First-principles data

rhombohedral InC₃Te [R3̄m, no. 166], temperature: 300 by r2SCAN+rVV10 -> share of the heat-carrying phonons' scattering that is by four-phonon collisions at 300 K by the Boltzmann equation in r2SCAN 7.0 %, free path beyond which half of the heat is carried at 300 K by the Boltzmann equation in r2SCAN 143.2 nm